Q: What does r2SCAN give for Ba3Sc2PuO9 [P-3m1]?
A: The total spin moment is 2.00 μB/formula unit.

Q: What does r2SCAN give for Pt6B2Bi [#166]?
A: The magnetic moment is 0.00 μB/formula unit.

Task: estimate the r2SCAN+rVV10 result for Ca2IrB [R3m].
Answer: total spin moment per formula unit 0.00 μB

Task: estimate the PBE result for MoMn3Ge4 [R3] (remark: another spin order may be lower).
Answer: net moment 6.74 μB per formula unit